DFT results

N2NbZr (space group #187) was studied in DFT-PBEsol, where its cell volume equals 44.14 Å³, its number of atoms in the cell equals 4 and its volume per atom equals 11.04 Å³.

BeCd6Te7 (space group #146) was studied in PET-OMAD-S+D3(BJ) (machine-learned potential), where its cell volume (hexagonal axes) equals 1298 Å³, its number of formula units Z equals 3 and its volume per atom equals 30.90 Å³.

Within r²SCAN+rVV10, PTaZr (space group #62) is found to have a cell volume (12 atoms) of 202.1 Å³ and a volume per atom of 16.84 Å³.

Within DFT-PBEsol, AlCs2I6K (space group #225) is found to have a cell volume (Z = 4) of 1743 Å³.

Au3Cu (space group #221) was studied in PET-OMAD-S (machine-learned potential), where its cell volume (Z = 1) equals 62.54 Å³.

Within EAM (force field), AgCu4Zr (space group #216) is found to have a cell volume (Z = 4) of 331.7 Å³.

Within SevenNet-l3i5 (machine-learned potential), C2HfSi (space group #156) is found to have a cell volume (8 atoms) of 105.3 Å³.

Within DFT-r2SCAN, CaSr2Te3 (space group #164) is found to have a cell volume (Z = 1) of 216.1 Å³ and a volume per atom of 36.01 Å³.

CrHf6Pb2 (space group #189) was studied in DFT-PBEsol, where its cell volume (Z = 1) equals 188.9 Å³.

Co2SnGe2 (space group P-3m1) was studied in SCAN, where its cell volume equals 74.55 Å³, its number of atoms in the cell equals 5 and its volume per atom equals 14.91 Å³.

Hf2Pt3Zn (space group #99) was studied in DFT-r2SCAN, where its cell volume (6 atoms) equals 102.3 Å³.

CoI8LaSc4 (space group #83) was studied in r²SCAN+U+rVV10, where its cell volume equals 496.3 Å³ and its number of formula units Z equals 1.

Within DFT-r2SCAN, K2MgS2 (space group Ibam) is found to have a cell volume of 552.2 Å³ and a number of atoms in the cell of 20.

Within DFT-PBEsol, Ge2PSc6Te3 (space group #12) is found to have a cell volume (24 atoms) of 527.4 Å³.

Al2As4In3Sb (space group #44) was studied in DFT-r2SCAN, where its cell volume equals 546.9 Å³ and its number of formula units Z equals 2.

AuSn2 (space group #225) was studied in DFT-PBEsol, where its cell volume (Z = 4) equals 297.9 Å³ and its volume per atom equals 24.82 Å³.

Within r²SCAN+U, CdH2O6V2 (space group #62) is found to have a cell volume (44 atoms) of 453.6 Å³ and a volume per atom of 10.31 Å³.

Within AM05, ordered VW0.5Mo0.5Si2 (space group #25) is found to have a cell volume (8 atoms) of 108.9 Å³ and a volume per atom of 13.61 Å³.

CsFO3Te (space group #14) was studied in r²SCAN+rVV10, where its cell volume equals 476.2 Å³ and its number of atoms in the cell equals 24.

Mg2PtSiSr (space group #107) was studied in PET-OMAD-S (machine-learned potential), where its cell volume equals 217.2 Å³ and its number of formula units Z equals 2.

NbNi7 (space group #187) was studied in DFT-r2SCAN, where its cell volume equals 89.96 Å³, its number of formula units Z equals 1 and its volume per atom equals 11.25 Å³.

ZnAlO(PO4) (space group C2/m) was studied in DFT-r2SCAN, where its cell volume (Z = 4) equals 365.1 Å³.

Within PET-MAD-S 1.6 (machine-learned potential), W2GeSi (space group P-6m2) is found to have a cell volume of 61.58 Å³ and a number of atoms in the cell of 4.

CNS2Sc (space group #59) was studied in r²SCAN+rVV10, where its cell volume (Z = 2) equals 224.6 Å³.